DFT results

We ran r²SCAN-L on La$_{3}$RuGa in Fmmm (remark: doubtful: it includes the strain energy of another functional's geometry) and found that its ΔH$_{f}$ is -0.42 eV per atom.
We ran PET-MAD-S 1.6 (machine-learned potential) on mercuric fluorosilicate (HgSiF$_{6}$) in R$\bar{3}$ and found that its ΔH$_{f}$ is -2.75 eV per atom.
We ran DFT-r2SCAN on Hf$_{5}$GaSn$_{3}$ in P6$_{3}$/mcm and found that its ΔH$_{f}$ is -0.53 eV per atom.
When Sr$_{3}$NBi in P6$_{3}$/mmc is calculated with r²SCAN+rVV10, the ΔH$_{f}$ is -1.10 eV per atom.
When CaYS2 in P63/mmc is calculated with DFT-r2SCAN, the ΔH$_{f}$ is -2.29 eV per atom.
We ran DFT-r2SCAN on Ti$_{2}$Ta$_{3}$W in P$\bar{1}$ and found that its ΔH$_{f}$ is -0.01 eV per atom.
We ran DFT-r2SCAN on Rb2ZrBr6 in Fm-3m and found that its ΔH$_{f}$ is -2.00 eV per atom.
When YRu$_{2}$Ga$_{2}$C in P4/mmm is calculated with DFT-PBEsol, the ΔH$_{f}$ is -0.44 eV per atom.
We ran DFT-r2SCAN on indium(II) sulfide (InS) in I4/mmm and found that its ΔH$_{f}$ is -0.66 eV per atom. In the lab, InS (Pnnm) shows a formation enthalpy of -138 kJ/mol.
When MnSc2S2Se2 in P1 is calculated with DFT-PBEsol, the ΔH$_{f}$ is -1.18 eV per atom.
When praseodymium disilicide (PrSi$_{2}$) in I4$_{1}$/amd is calculated with DFT-r2SCAN, the ΔH$_{f}$ is -0.64 eV per atom. In experiments on PrSi2 (phase not stated), the formation enthalpy is -184.5 kJ/mol.
When RbSn$_{2}$Br$_{5}$ in I4/mcm is calculated with rev-vdW-DF2, the ΔH$_{f}$ is -1.09 eV per atom.